LaAgIn6 [P4/mmm, tetragonal] by DFT (r2SCAN) -> volume of the unit cell (Z = 1) 210.9 Å³
TaVRuAl [F-43m, cubic] by DFT (r2SCAN) -> volume of the unit cell (Z = 4) 240.2 Å³, volume per atom 15.01 Å³
Mg2Co3Ga [R-3m] by hybrid DFT (HSE06) (remark: doubtful) -> volume of the unit cell (hexagonal axes, Z = 3) 271.9 Å³, volume per atom 15.10 Å³
Ti5NbN6 [C2/m] by GFN1-xTB (tight binding) -> volume of the unit cell 206.1 Å³, number of formula units Z 2
ordered Ga0.2Al0.8P [I-4m2, tetragonal] by DFT (PBEsol) -> volume of the unit cell 408.0 Å³, number of atoms in the cell 20, volume per atom 20.40 Å³
Ti2NbWN2 [P4mm, tetragonal] by hybrid DFT (HSE06) -> volume of the unit cell (Z = 1) 73.10 Å³
Co2NiIn3 [P4/mmm] by DFT (PBEsol) -> volume of the unit cell 88.22 Å³, number of atoms in the cell 6, volume per atom 14.70 Å³
TaSbS5 [I4mm, tetragonal] by DFT (PBE) -> volume of the unit cell (14 atoms) 525.6 Å³
PtCuAg [I4mm, tetragonal] by DFT (r2SCAN) -> volume of the unit cell (Z = 2) 87.72 Å³
YNi5 [P6/mmm] by DFT (PBEsol) -> volume of the unit cell 78.06 Å³, number of formula units Z 1
KLaHf2O6 [Amm2] by DFT (r2SCAN) -> volume of the unit cell (Z = 2) 274.7 Å³, volume per atom 13.73 Å³
LaHfSbO6 [P6_322, hexagonal] by DFT (r2SCAN) -> volume of the unit cell (Z = 2) 260.8 Å³, volume per atom 14.49 Å³
Pt2GaGe [P2_1/c, monoclinic] by DFT (r2SCAN) -> volume of the unit cell (16 atoms) 257.9 Å³
KSrHgSb [P-43m, cubic] by DFT (r2SCAN) -> volume of the unit cell 543.8 Å³, number of atoms in the cell 16
NaOH·2H2O [Pmm2, orthorhombic] by DFT (r2SCAN) -> volume of the unit cell (Z = 2) 153.9 Å³
Cu3ZnN [Pm-3m, cubic] by SevenNet-0 (machine-learned potential) -> volume of the unit cell (Z = 1) 58.51 Å³